Computed values

| crystal | space group | case | method | remark | result | measured |
|---|---|---|---|---|---|---|
| calcium pyroniobate (Ca2Nb2O7) | Cc, no. 9 | - | a learned potential, harmonic, at constant volume, without any electrons' part, on a structure that the potential relaxed and DFT didn't | - | lattice specific heat Cv at 298 K (harmonic phonons, ML potential) 212 J/(mol K) | Ca2Nb2O7 (phase not stated): heat capacity 218.1 J/(mol K) (298.15 K) |
| ordered TaMo0.5W0.5N | P4mm, no. 99 | superlattice period 1 + 1 | PBEsol+DMFT | - | electronic specific heat coefficient 1.680 mJ/(mol K²) | - |
| Nb6Co16Si7 | Fm-3m | - | DFT-r2SCAN | - | vibrational entropy S_vib at T = 50 K 26 J/(mol K); vibrational entropy S_vib at T = 100 K 154 J/(mol K); vibrational entropy S_vib at T = 200 K 455 J/(mol K); vibrational entropy S_vib at T = 298 K 693 J/(mol K); vibrational entropy S_vib at T = 600 K 1163 J/(mol K); vibrational entropy S_vib at T = 1000 K 1525 J/(mol K) | - |
| Al2Sn2O5 | P2/c, no. 13 | - | PET-MAD, harmonic, on a structure that the potential relaxed and DFT didn't | - | MLIP ratio of the top to the bottom of the first phonon gap (1 if gapless) 1; ZPE (MLIP) 71.3 meV/atom; S_vib (298 K, MLIP) 164.7 J/(mol K) | - |
| full-Heusler VRu2Si | - | external pressure of 5 GPa | PBEsol+DMFT | not the ground state | electronic specific heat coefficient 13.960 mJ/(mol K²) | - |
| BaPt2Zn3 | C2/m, no. 12 | - | DFT-r2SCAN | - | E_hull 37 meV/atom; cohesive energy Ec 3.60 eV/atom; electronic density of states at the Fermi level N(EF) 0.35 per eV per atom; bare electronic specific heat coefficient γ 4.98 mJ/(mol K²); density 9.78 g/cm^3; ΔHf (incl. SOC) -0.602 eV/atom | - |
| Y6SnTe5 | C2/m, no. 12 | - | r2SCAN+rVV10 | - | E_hull 6 meV/atom; cohesive energy Ec 5.00 eV/atom; electronic density of states at the Fermi level N(EF) 0.46 per eV per atom; bare electronic specific heat coefficient γ 13.1 mJ/(mol K²); density 6.11 g/cm^3; ΔHf (incl. SOC) -1.489 eV/atom | - |
| TiNb5 | C2/m | - | PBEsol+DMFT | - | electronic specific heat coefficient 29.478 mJ/(mol K²) | - |
| Ca2Pt4CuAl3 | P-4m2 | - | DFT-r2SCAN | - | E_hull 35 meV/atom; cohesive energy Ec 5.13 eV/atom; electronic density of states at the Fermi level N(EF) 0.36 per eV per atom; bare electronic specific heat coefficient γ 8.4 mJ/(mol K²); density 9.19 g/cm^3; ΔHf (incl. SOC) -0.949 eV/atom | - |
| YSc2 | Cm | - | DFT-r2SCAN | - | E_hull 49 meV/atom; cohesive energy Ec 4.01 eV/atom; electronic density of states at the Fermi level N(EF) 0.88 per eV per atom; bare electronic specific heat coefficient γ 6.21 mJ/(mol K²); density 3.56 g/cm^3 | - |
| TiAlCu3 | R3m | R3m order with 57% unlike pairs | PBEsol+DMFT | - | electronic specific heat coefficient 11.060 mJ/(mol K²) | - |
| L12 TiNi3 | - | - | PBEsol+DMFT | - | electronic specific heat coefficient 3.484 mJ/(mol K²) | - |
| MnIr3 | I4/mmm, no. 139 | - | DFT-r2SCAN | - | E_hull 16 meV/atom; cohesive energy Ec 6.39 eV/atom; electronic density of states at the Fermi level N(EF) 0.88 per eV per atom; bare electronic specific heat coefficient γ 8.32 mJ/(mol K²); density 18.8 g/cm^3; ΔHf (incl. SOC) -0.243 eV/atom | - |
| YPd4Au3 | Pmma, no. 51 | - | DFT-r2SCAN | - | E_hull 24 meV/atom; cohesive energy Ec 4.34 eV/atom; electronic density of states at the Fermi level N(EF) 0.31 per eV per atom; bare electronic specific heat coefficient γ 5.84 mJ/(mol K²); density 13.42 g/cm^3; ΔHf (incl. SOC) -0.499 eV/atom | - |
| ordered Ba0.25Sr0.5Ca0.25In | R-3m, no. 166 | - | DFT-r2SCAN | - | E_hull 55 meV/atom; cohesive energy Ec 2.68 eV/atom; electronic density of states at the Fermi level N(EF) 0.50 per eV per atom; bare electronic specific heat coefficient γ 2.38 mJ/(mol K²); density 5.03 g/cm^3 | - |
| Ti3ZnN | R-3m, no. 166 | - | PBEsol+DMFT | - | electronic specific heat coefficient 10.375 mJ/(mol K²) | - |